Task: estimate the DFT-r2SCAN result for iridium(IV) oxide [P42/mnm].
Answer: unit-cell volume (6 atoms) 63.66 Å³

Q: What does DFT-r2SCAN give for Ti3SnC2 MAX phase [P63/mmc]?
A: The conventional cell volume is 159.4 Å³ and the number of formula units Z is 2.

Task: estimate the PET-OMAD-S (machine-learned potential) result for ScTa5Nb3 [Imm2].
Answer: unit-cell volume (Z = 2) 324.3 Å³

Q: What does LAK give for stannite copper cobalt tin sulphide?
A: The unit cell volume (Z = 2) is 328.5 Å³.

Task: estimate the r²SCAN+rVV10 result for Cs2Zn3SnP4 [C222].
Answer: unit cell volume 499.6 Å³ and number of formula units Z 2

Task: estimate the DFT-r2SCAN result for MgLu3Rh3ZnCu [Pm].
Answer: unit cell volume 163.6 Å³ and number of atoms in the cell 9

Task: estimate the r²SCANh result for LiNbOsSn [F-43m].
Answer: unit cell volume (16 atoms) 251.6 Å³

Q: What does PET-OMAD-S (machine-learned potential) give for Cu3Sn [P63/mmc]?
A: The conventional cell volume (8 atoms) is 110.6 Å³ and the volume per atom is 13.83 Å³.